Formula; Symmetry; Theory; Result
Zr3Pd2Al7; R-3m; DFT (r2SCAN); "volume of the conventional unit cell (hexagonal axes) 608.4 Å³; number of formula units Z 3"
La3TiP5; P63/mcm; DFT (r2SCAN); volume of the conventional unit cell (Z = 2) 387.5 Å³